DFT results

Sr2MnSeO6 (I4/m)
functional: HSE06
remark: not the ground state
conventional cell volume (20 atoms): 234.0 Å³

Ni3Bi4 (C2/m)
functional: SevenNet-l3i5 (machine-learned potential)
volume of the conventional unit cell: 296.2 Å³
number of atoms in the cell: 14